Simulation summary

Mg6Se2STe3 (space group P31m, No. 157) by PBEsol => unit-cell volume 346.4 Å³, number of formula units Z 1
MgCd5S5Te (space group P3m1, No. 156) by HSE06 => volume of the conventional unit cell (Z = 1) 318.4 Å³, volume per atom 26.53 Å³